crystal  symmetry  theory  result
LiBaBi  No. 194  GGA-PBEsol  softest optical mode frequency at q = 0 (negative if unstable) 51.92 cm-1; isotropically averaged linear thermal expansion coefficient (TEC) at 300 K 14.19 10⁻⁶/K; basal-plane linear expansion coefficient α$_⊥$ at 300 K 24.48 10⁻⁶/K; linear thermal expansion coefficient parallel to the c axis at 300 K -6.376 10⁻⁶/K; Grüneisen constant γ at 300 K 1.022; heat capacity C$_p$ at 300 K 71.79 J/(mol K)
SrGaGeH  No. 156  GGA-PBEsol  softest optical mode frequency at q = 0 (negative if unstable) 119.6 cm-1; isotropically averaged linear thermal expansion coefficient (TEC) at 300 K 14.62 10⁻⁶/K; basal-plane linear expansion coefficient α$_⊥$ at 300 K 10.71 10⁻⁶/K; linear thermal expansion coefficient parallel to the c axis at 300 K 22.44 10⁻⁶/K; Grüneisen constant γ at 300 K 1.231; heat capacity C$_p$ at 300 K 78.64 J/(mol K)
HfTaNbC$_3$  No. 107  PET-OMAD-S (machine-learned potential)  softest optical mode frequency at q = 0 (negative if unstable) 126.3 cm-1; isotropically averaged linear thermal expansion coefficient (TEC) at 300 K 6.295 10⁻⁶/K; Grüneisen constant γ at 300 K 1.869; heat capacity C$_p$ at 300 K 112.80 J/(mol K); entropy at 298.15 K 123.42 J/(mol K)
Mg16ZrAl12  I-43m  PBEsol, harmonic  top-to-bottom frequency ratio of the lowest-lying gap in the PBEsol phonon spectrum (1 when there is no gap) 1.05; harmonic ZPVE at the GGA-PBEsol level 36.6 meV/atom; vibrational entropy at 298 K (PBEsol) 844 J/(mol K)